Simulation summary

Crystal  Symmetry  Theory  Result
ZnAl2SiO6  C2/c  r2SCAN  elastic shear modulus 27.8 GPa; modulus of elasticity 71.6 GPa; Poisson's coefficient ν 0.29; D_calc 2.78 g/cm³; bulk modulus 39.6 GPa; A^U 4.5
Nb2MoB6  P6/mmm  r2SCAN  elastic shear modulus 191 GPa; modulus of elasticity 470 GPa; Poisson's coefficient ν 0.23; D_calc 7.04 g/cm³; bulk modulus 287 GPa
Fe5Ni4  I4/mmm  r2SCAN  elastic shear modulus 72.2 GPa; modulus of elasticity 193 GPa; Poisson's coefficient ν 0.33; D_calc 8.37 g/cm³; bulk modulus 191 GPa; A^U 2.2
Y3Ni4Ga4  Immm  r2SCAN  elastic shear modulus 32 GPa; modulus of elasticity 87 GPa
Y3GaN  Pm-3m  r2SCAN  elastic shear modulus 71.4 GPa; modulus of elasticity 171 GPa; Poisson's coefficient ν 0.20; D_calc 5.48 g/cm³; bulk modulus 94.8 GPa; A^U 0.05
Ca2Rh4ZnAs3  P-4m2  r2SCAN  elastic shear modulus 38.4 GPa; modulus of elasticity 105 GPa; Poisson's coefficient ν 0.37; D_calc 7.39 g/cm³; bulk modulus 130 GPa; A^U 0.17
Fe3GaC  R-3m  r2SCAN  elastic shear modulus 79 GPa; modulus of elasticity 203 GPa
Mg6PdAg2  P-3m1  r2SCAN  elastic shear modulus 28.3 GPa; modulus of elasticity 73.3 GPa; Poisson's coefficient ν 0.30; D_calc 4.63 g/cm³; bulk modulus 60.3 GPa; A^U 2.7